We ran SevenNet-l3i5 (machine-learned potential) on rhombohedral ScGaO3 [R3c, No. 161] and found that its average volume per atom is 11.0 Å^3/atom.

When a (110)-oriented surface of tetragonal CuBS2 [I-42d, No. 122] is calculated with r²SCAN, the surface formation energy is 0.36 J/m².

We ran r²SCAN on orthorhombic LiCuS [Cmcm, No. 63] and found that its ρ_calc is 2.84 g/cc and its E_coh is 3.62 eV atom⁻¹.

When nitratine (NaNO3) [R-3c] is calculated with HSE06, the theoretical band gap Eg is 5.08 eV.

When tetragonal NaMn2PO [P4mm, No. 99] is calculated with a test of r2SCAN's magnetic order (no splitting calculated), the HSE06 mean altermagnetic band splitting is 0.000 eV.

We ran r²SCAN on TlSb5S8 [Pc] and found that its high-frequency relative permittivity is 9.48.

We ran PBE0@PBE on a (11-20)-oriented surface of trigonal ordered Mg0.5Zn0.5Se [P3m1, No. 156] (8.3 Å slab) and found that its theoretical direct band gap is 3.988 eV.

We ran r²SCAN on tetragonal SrNi2SiP3 [P4_2/mmc, No. 131] and found that its ρ_calc is 4.42 g/cc, its decomposition energy (negative if stable) is 118 meV per atom, its E_coh is 4.32 eV atom⁻¹ and its D(EF) is 0.28 per eV per atom.

We ran PET-OMAD-S (machine-learned potential) on tetragonal ordered AlSb0.5As0.5 [P-4m2, No. 115] and found that its bulk modulus K is 58 GPa.

We ran PBEsol on pyrite FeS2 [Pa-3, No. 205] (pressurized to 20 GPa) (remark: doubtful: the gap is so narrow that the bands may be inverted) and found that its directionally averaged hole effective mass (harmonic mean) is 1.493 m_e.

We ran r2SCAN with spin-orbit coupling on tetragonal NaMgAs [P4/nmm, No. 129] and found that its spin splitting at the top of the valence band with the r2SCAN meta-GGA is 0.000 meV, its Rashba parameter at the VBM (r2SCAN) is 0.00 eV Å, its r²SCAN spin-splitting energy ΔE at the CBM is 0.000 meV, its Rashba parameter at the conduction band minimum (r2SCAN) is 0.00 eV Å and its valley splitting Δv of the valence band edge at the r²SCAN level is 0.000 meV.

We ran LDA on VCr3 [Fm-3m] (remark: doubtful) and found that its ΔE_mix vs. Im-3m V and Im-3m Cr is -69.11 meV per atom.